| Compound | Symmetry | Case | Functional | Remark | Result |
|---|---|---|---|---|---|
| (1 0 0) SnRh3B surface | I4/mcm, no. 140 | - | r2SCAN meta-GGA | - | workfunction 4.3 eV |
| Sc2Mo3O12 | Pbcn | V on Sc's site | HSE06 hybrid DFT | - | E(2+/1+) - E_VBM 1.26 eV; E_CBM - E(2+/1+) 3.89 eV; E(1+/0) - E_VBM 2.52 eV; E_CBM - E(1+/0) 2.62 eV; E(0/1-) - E_VBM 4.38 eV; E_CBM - E(0/1-) 0.76 eV |
| RuFeP4 | P2/m, no. 10 | conduction electrons | r²SCAN+SOC | The undoped crystal's own electrons and holes change the coefficient by 10 μV/K or more up to 10¹⁹ per cm³ at 600 K and up to 10²⁰ at 900 K, and the second set's often at heavier doping and lower temperature too. Those values, of which some even have their sign reversed, hang on the gap, and on giving electrons and holes the same relaxation time. r2SCAN usually makes a gap too narrow. HSE06 gives these bands a gap of 1.11 eV | thermoelectric power at 600 K and a carrier density of 1e+18 cm⁻³ -17 μV K⁻¹; thermoelectric power at 600 K and a carrier density of 1e+19 cm⁻³ -424 μV K⁻¹; thermoelectric power at 600 K and a carrier density of 1e+20 cm⁻³ -309 μV K⁻¹; thermoelectric power at 600 K and a carrier density of 1e+21 cm⁻³ -137 μV K⁻¹ |
| PtRhSc2 | Fm-3m, no. 225 | - | r2SCAN meta-GGA | - | ⟨q_Bader⟩(Sc) 1.63 e; ⟨q_Bader⟩(Rh) -1.38 e; ⟨q_Bader⟩(Pt) -1.89 e |
| C2H12Ga2N2 | P21/c, no. 14 | - | HSE06+BSE | - | ground-state direct-exciton binding energy 1.167 eV; lowest bright exciton energy 5.014 eV; refractive index n at 589 nm with electron-hole interaction 1.815 |
| InLi2RbCl6 | R-3, no. 148 | - | r²SCAN+rVV10 shifted to the HSE06 gap | - | lowest photon energy with direct absorption coefficient α_dir ≥ 1 μm⁻¹ 5.48 eV; calculated excess of the optical onset over the energy gap 0.06 eV; lowest photon energy with direct absorption coefficient α_dir ≥ 10 μm⁻¹ 5.71 eV; direct optical absorption coefficient α at λ = 589 nm 0.00 per μm; ideal solar cell efficiency for a 0.5 μm thick absorber with direct absorption only 0.0 % |
| K3Gd3P4S16 | C2/c | - | r²SCAN+rVV10 | - | electron effective mass m* 13.00 m_0 |
| Al4Zr6N3 | Cmcm, no. 63 | neutral V_Al | DFT-LDA | - | total magnetic moment change ΔM upon vacancy formation 0.00 Bohr magnetons |
| RhInCl6 | C2, no. 5 | - | r²SCAN+rVV10 shifted to the HSE06 gap | - | long-wavelength limit of the optical refractive index n∞ 2.00; electronic part of the relative permittivity (εel) 4.00; index of refraction at 589 nm 2.07; birefringence Δn at long wavelengths 0.066; Δn at 589 nm 0.078; Abbe number Vd 21 |
| CoAuSe2 | P63/mmc | - | r2SCAN meta-GGA | - | real part of the relative permittivity at 633 nm 12; imaginary part of the dielectric function at 633 nm 16 |
| Cu2BaGeSe4 | I222, no. 23 | - | r²SCAN+rVV10 | - | band gap pressure coefficient -114 meV/GPa; calculated band gap volume deformation potential 3.60 eV; calculated change in the smallest direct energy gap per unit volumetric strain 3.60 eV; inverse volume compressibility 31.6 GPa |
| HgLi2GeTe2S2 | C2, no. 5 | - | PET-OMAD-S+D3(BJ) (machine-learned potential) | - | bulk modulus B0 36 GPa |
| PtNiSi2 | Pmn21, no. 31 | H_i | r2SCAN meta-GGA | - | binding energy of an extra hydrogen atom to the host lattice -1.11 eV; relaxation volume Ω_rel of an interstitial hydrogen atom 3.9 Å^3; change in total cell magnetisation on addition of one hydrogen atom 0.00 Bohr magnetons |
| InTlAg2I4 | P2/m, no. 10 | - | r2SCAN meta-GGA | - | calculated band gap Eg 2.0 eV |
| Na2GeS3 | P21/c, no. 14 | - | r2SCAN meta-GGA | - | valence-band separation Ev1 − Ev2 0.05 eV |
| ZrCu2Ba2S5 | C2/m, no. 12 | - | r2SCAN meta-GGA | - | vibrational Helmholtz free energy at 50 K 31 meV/atom; vibrational Helmholtz free energy at 100 K 27 meV/atom; vibrational Helmholtz free energy at 200 K 7 meV/atom; vibrational Helmholtz free energy at 298 K -23 meV/atom; vibrational Helmholtz free energy at 600 K -160 meV/atom; vibrational Helmholtz free energy at 1000 K -400 meV/atom |